Computed values

chi-WCo3, 300 K by r²SCAN -> median free path of the heat carriers 25 nm, median heat-carrier speed 2.3 km s⁻¹, κ-weighted median phonon relaxation time 13 ps